HoRh(110) [Pm-3m] deposited on MgAl2C2(0001) [P-3m1] by r2SCAN+rVV10 with HSE06 band edges (remark: this method failed a lab check: a barrier's change between two metals on one substrate; 4f levels left out) → Schottky barrier Φ_n 1.55 eV, Schottky barrier Φ_p 0.97 eV
Sb(0001) on SnO2(101) (rutile structure) by r2SCAN+rVV10 with HSE06 band edges → Schottky barrier Φ_n -0.111 eV